Simulation summary

Within DFT-r2SCAN, Sr2Ga5Ge3 [P-4m2] is found to have an electric field gradient (EFG) Vzz at strontium nuclei of -0.08 ×10²¹ V/m², a quadrupole asymmetry parameter for strontium of 0.58, an absolute value of eQV_zz/h at the strontium nucleus of 0.624 MHz and a Sr NQR frequency ν_NQR (highest line) of 0.101 MHz.

Mg2Ir2Sn [Immm, #71] was studied in DFT-r2SCAN, where its electric field gradient (EFG) Vzz at magnesium nuclei equals -1.23 ×10²¹ V/m², its quadrupole asymmetry parameter for magnesium equals 0.73, its absolute value of eQV_zz/h at the magnesium nucleus equals 5.93 MHz, its Mg NQR frequency ν_NQR (highest line) equals 1.64 MHz, its electric field gradient (EFG) Vzz at tin nuclei equals 41.0 ×10²¹ V/m² and its quadrupole asymmetry parameter for tin equals 0.57.

Within r²SCAN+rVV10, Cs2PdPo2 [Immm] is found to have an electric field gradient (EFG) Vzz at cesium nuclei of 7.84 ×10²¹ V/m², a quadrupole asymmetry parameter for cesium of 0.56, an absolute value of eQV_zz/h at the cesium nucleus of 0.650 MHz, a Cs NQR frequency ν_NQR (highest line) of 0.135 MHz, an electric field gradient (EFG) Vzz at polonium nuclei of -70.6 ×10²¹ V/m² and a quadrupole asymmetry parameter for polonium of 0.09.

Within DFT-r2SCAN, Ca2MgAu4Zn3 [P-4m2] is found to have an electric field gradient (EFG) Vzz at calcium nuclei of 1.03 ×10²¹ V/m², a quadrupole asymmetry parameter for calcium of 0.21, an absolute value of eQV_zz/h at the calcium nucleus of 1.01 MHz, a Ca NQR frequency ν_NQR (highest line) of 0.216 MHz, an electric field gradient (EFG) Vzz at magnesium nuclei of -0.13 ×10²¹ V/m² and a quadrupole asymmetry parameter for magnesium of 0.00.

Within DFT-r2SCAN, UCo2Si2 [I4/mmm, #139] is found to have an electric field gradient (EFG) Vzz at cobalt nuclei of -1.48 ×10²¹ V/m², a quadrupole asymmetry parameter for cobalt of 0.00, an absolute value of eQV_zz/h at the cobalt nucleus of 15.0 MHz, a Co NQR frequency ν_NQR (highest line) of 3.22 MHz, an electric field gradient (EFG) Vzz at silicon nuclei of 2.39 ×10²¹ V/m² and a quadrupole asymmetry parameter for silicon of 0.00.

MnFeGe [P-62m, #189] was studied in DFT-r2SCAN, where its electric field gradient (EFG) Vzz at manganese nuclei equals 2.80 ×10²¹ V/m², its quadrupole asymmetry parameter for manganese equals 0.93, its absolute value of eQV_zz/h at the manganese nucleus equals 22.4 MHz, its Mn NQR frequency ν_NQR (highest line) equals 5.99 MHz, its electric field gradient (EFG) Vzz at iron nuclei equals -1.76 ×10²¹ V/m² and its quadrupole asymmetry parameter for iron equals 0.23.

Within DFT-r2SCAN, TaRhPt2 [I4/mmm, #139] is found to have an electric field gradient (EFG) Vzz at tantalum nuclei of -7.71 ×10²¹ V/m², a quadrupole asymmetry parameter for tantalum of 0.00, an absolute value of eQV_zz/h at the tantalum nucleus of 591 MHz, a Ta NQR frequency ν_NQR (highest line) of 127 MHz, an electric field gradient (EFG) Vzz at rhodium nuclei of -11.1 ×10²¹ V/m² and a quadrupole asymmetry parameter for rhodium of 0.00.

CuTi3Sn2(PO4)6 [P1, #1] was studied in r²SCAN+U, where its electric field gradient (EFG) Vzz at copper nuclei equals 27.7 ×10²¹ V/m², its quadrupole asymmetry parameter for copper equals 0.19, its absolute value of eQV_zz/h at the copper nucleus equals 148 MHz and its Cu NQR frequency ν_NQR (highest line) equals 74.2 MHz.